compound, symmetry, case, functional, result, expt.
SnCrGaO6, "P42nm, No. 102", -, r2SCAN+U, distance to the convex hull 123 meV per atom; DOS(EF) 0.03 per eV per atom; γ_bare 0.63 mJ/(mol K²); mass density 5.96 g/cm^3; formation energy E_f calculated with spin–orbit coupling (SOC) -1.830 eV atom⁻¹, -
Ag4Te2SeS5, Amm2, -, r2SCAN+rVV10, distance to the convex hull 85 meV per atom; E_coh 2.98 eV atom⁻¹; DOS(EF) 0.23 per eV per atom; γ_bare 6.4 mJ/(mol K²); mass density 5.22 g/cm^3; formation energy E_f calculated with spin–orbit coupling (SOC) 0.005 eV atom⁻¹, -
GaRh4Fe3, "P4/mmm, No. 123", -, r2SCAN, distance to the convex hull 1 meV per atom; E_coh 5.22 eV atom⁻¹; DOS(EF) 0.64 per eV per atom; γ_bare 12.16 mJ/(mol K²); mass density 10.06 g/cm^3, -
Cu3MoS4, "P-43m, No. 215", same cell size and shape as MoCu3Se4, PBEsol+DMFT, Sommerfeld constant 42.928 mJ/(mol K²), -
NiNb4As, "P4/mcc, No. 124", -, r2SCAN, distance to the convex hull 82 meV per atom; E_coh 5.87 eV atom⁻¹; DOS(EF) 0.75 per eV per atom; γ_bare 10.62 mJ/(mol K²); mass density 8.57 g/cm^3, -
In3Pt12Zr, "P4/mmm, No. 123", -, r2SCAN, distance to the convex hull 0.0 meV per atom; E_coh 5.69 eV atom⁻¹; DOS(EF) 0.64 per eV per atom; γ_bare 24.3 mJ/(mol K²); mass density 17.8 g/cm^3; formation energy E_f calculated with spin–orbit coupling (SOC) -0.594 eV atom⁻¹, -
In3AuZr4, "P4/mmm, No. 123", -, r2SCAN, distance to the convex hull 9 meV per atom; E_coh 4.64 eV atom⁻¹; DOS(EF) 0.57 per eV per atom; γ_bare 10.64 mJ/(mol K²); mass density 8.83 g/cm^3; formation energy E_f calculated with spin–orbit coupling (SOC) -0.480 eV atom⁻¹, -
ScPTe, "Pnma, No. 62", -, r2SCAN, distance to the convex hull 97 meV per atom; E_coh 4.31 eV atom⁻¹; DOS(EF) 0.05 per eV per atom; γ_bare 0.36 mJ/(mol K²); mass density 5.31 g/cm^3; formation energy E_f calculated with spin–orbit coupling (SOC) -1.077 eV atom⁻¹, -
Tl3Cu2PaS6, C2/m, -, r2SCAN+rVV10, distance to the convex hull 55 meV per atom; E_coh 4.12 eV atom⁻¹; DOS(EF) 0.07 per eV per atom; γ_bare 1.9 mJ/(mol K²); mass density 6.81 g/cm^3; formation energy E_f calculated with spin–orbit coupling (SOC) -0.706 eV atom⁻¹, -
ZrCo2P2, P-3m1, +2% uniaxial strain along [11-20], PBEsol+DMFT, Sommerfeld constant 14.475 mJ/(mol K²), -
CaAu4Bi4, I4/m, -, r2SCAN+rVV10, distance to the convex hull 58 meV per atom; E_coh 3.29 eV atom⁻¹; DOS(EF) 0.34 per eV per atom; γ_bare 7.20 mJ/(mol K²); mass density 11.68 g/cm^3; formation energy E_f calculated with spin–orbit coupling (SOC) -0.207 eV atom⁻¹, -
delafossite CuLaO2, -, -, "r2SCAN+U, harmonic, at constant volume", r2SCAN+U harmonic constant-volume heat capacity at 298 K 84.0 J/(mol K), -
Co3Sb, "Pm-3m, No. 221", -, PBEsol+DMFT, Sommerfeld constant 31.404 mJ/(mol K²), -
Co3Ta, "R-3m, No. 166", -, PBEsol+DMFT, Sommerfeld constant 10.928 mJ/(mol K²), -
Ag3Pd4, "I4/mmm, No. 139", -, r2SCAN, distance to the convex hull 19 meV per atom; E_coh 3.62 eV atom⁻¹; DOS(EF) 0.56 per eV per atom; γ_bare 9.31 mJ/(mol K²); mass density 11.22 g/cm^3, -
Y4SnCBi, Cmcm, -, r2SCAN, distance to the convex hull 42 meV per atom; E_coh 5.07 eV atom⁻¹; DOS(EF) 0.58 per eV per atom; γ_bare 9.59 mJ/(mol K²); mass density 6.25 g/cm^3; formation energy E_f calculated with spin–orbit coupling (SOC) -0.826 eV atom⁻¹, -
Pt2RhCo5, "P3m1, No. 156", -, PBEsol+DMFT, Sommerfeld constant 161.20 mJ/(mol K²), -
CaY3Zn2, P4/mmm, -, r2SCAN, distance to the convex hull 51 meV per atom; E_coh 3.11 eV atom⁻¹; DOS(EF) 0.96 per eV per atom; γ_bare 13.50 mJ/(mol K²); mass density 4.40 g/cm^3, -
La2O2(SO4), C2/c, -, r2SCAN, "CV,m at 50 K 34.2 J/(mol K); CV,m at 100 K 80.1 J/(mol K); CV,m at 200 K 133.2 J/(mol K); CV,m at 298 K 162.9 J/(mol K); CV,m at 600 K 200.7 J/(mol K); CV,m at 1000 K 215.1 J/(mol K)", -
In4MgCa5, "P4/mmm, No. 123", -, r2SCAN, distance to the convex hull 17 meV per atom; E_coh 2.66 eV atom⁻¹; DOS(EF) 0.48 per eV per atom; γ_bare 11.4 mJ/(mol K²); mass density 3.94 g/cm^3, -
Mn2EuO5, "Pbam, No. 55", -, r2SCAN+U, distance to the convex hull 0.0 meV per atom; DOS(EF) 0.24 per eV per atom; γ_bare 4.56 mJ/(mol K²); mass density 6.25 g/cm^3, density 6.32 g/cm³ (X-ray)
BiBa3O, "Pm-3m, No. 221", -, PBEsol, lowest optical phonon frequency at Γ (imaginary shown as negative) 66.24 cm⁻¹; mean linear expansion coefficient α at 300 K 16.23 ×10⁻⁶ K⁻¹; Grüneisen constant γ at 300 K 1.558; Cp at 300 K 125.65 J/(mol K); entropy at 298.15 K 237.85 J/(mol K), -
behierite (TaBO4), -, -, first-order quasi-harmonic phonons in HSE06 (with r2SCAN's k-mesh correction), "coefficient of linear thermal expansion αL at 300 K, averaged over directions (HSE06 hybrid functional) 3.0 ×10⁻⁶ K⁻¹; average linear CTE (300–1000 K, HSE06) 4.4 ×10⁻⁶ K⁻¹; average Grüneisen parameter at 300 K (HSE06) 0.93; thermal pressure coefficient γV at 300 K calculated with HSE06 2.57 MPa/K; KR (300 K, HSE06) 287.7 GPa; HSE06 isobaric heat capacity at 300 K 88.2 J/(mol K)", -
RuPoBr6, "P-31c, No. 163", -, "PET-MAD, harmonic, at constant volume, on a structure that the potential relaxed and DFT didn't", harmonic heat capacity at 298 K by a learned potential 193.6 J/(mol K), -